Calculated properties

Formula & Symmetry & Method & Result & observed \\
\hline
cubic Zn$_{2}$Ti$_{3}$O$_{8}$ & #212 & r2SCAN meta-GGA & density 4.55 g/cm³; energy above competing phases -12 meV/atom; cohesive energy 5.88 eV/atom & density 4.52 g/cm³ (ordered spinel, X-ray density) \\
tetragonal CuV$_{2}$Si$_{2}$ & #127 & r2SCAN meta-GGA & density 5.749 g/cm³; mean distance to the nearest neighbour 2.376 Å; lattice constant a 6.165 Å; lattice constant c 3.368 Å; mean distance from the Cu site to its 4 nearest neighbours 2.406 Å & - \\
MgZn2Se3 & Cmc21 & r²SCAN+rVV10 & density 4.59 g/cm³; energy above competing phases 19 meV/atom; cohesive energy 3.24 eV/atom & - \\
ScPt2Sn & Fm-3m & r2SCAN meta-GGA & density 12.98 g/cm³; energy above competing phases 97 meV/atom; cohesive energy 5.59 eV/atom; states at Fermi level 0.47 per eV per atom & - \\
orthorhombic TiW$_{2}$ & #69 & r2SCAN meta-GGA & density 14.38 g/cm³; energy above competing phases 64 meV/atom; cohesive energy 6.88 eV/atom; states at Fermi level 0.84 per eV per atom & - \\
monoclinic Co$_{2}$NbS$_{3}$ & #11 & r²SCAN+rVV10 & density 4.84 g/cm³ & - \\
tetragonal BeInAlS$_{4}$ & #82 & r2SCAN meta-GGA & density 3.16 g/cm³; energy above competing phases 9 meV/atom; cohesive energy 4.15 eV/atom & - \\
LaPd4Bi & F-43m & r2SCAN meta-GGA & density 11 g/cm³ & - \\